compound, symmetry, theory, effective density of states at the valence band edge at 300 K [cm^-3], VB1–VB2 splitting in the spin channel of the VBM [eV], energy distance to the opposite-spin VBM [eV]
trigonal TlBiMnF6, No. 163, r2SCAN+U, 2.1e+20, 0.00, 1.01
orthorhombic EuV2O6(IO3), No. 57, r2SCAN meta-GGA, 2.3e+20, 0.00, 0.08
monoclinic C2H7FeO8P, No. 14, r2SCAN+U+rVV10, 3.9e+21, 0.00, 0.01
Rb3La3PuO8, R-3m, r2SCAN meta-GGA, 2.7e+20, 0.01, 1.82
rhombohedral BiFe2InO6, No. 146, r2SCAN+U, 7.5e+19, 0.58, 0.06
Na2Li2NiF6, P-31m, r2SCAN+U, 4e+21, 0.00, 0.13
K2CrF6, P63mc, r2SCAN+U, 1.6e+21, 0.00, 1.54
monoclinic Li3GdAt6, No. 5, r2SCAN+rVV10, 5.1e+19, 0.00, 0.09